Simulation summary

| formula | symmetry | system | functional | result |
|---|---|---|---|---|
| Mg2B2O5 | P-1 | interstitial O | r²SCAN with HSE06 band edges | unpaired electrons (charge +1) 1; unpaired electrons (charge 0) 0.00; unpaired electrons (charge -1) 1; unpaired electrons (charge -2) 0.00 |
| ZnS | P3m1 | antisite Zn on the S sublattice, Wyckoff position 1b at (1/3, 2/3, 0.84) | r²SCAN with HSE06 band edges | unpaired electrons (charge +2) 0.00; unpaired electrons (charge +1) 1; unpaired electrons (charge 0) 0.00; unpaired electrons (charge -1) 1 |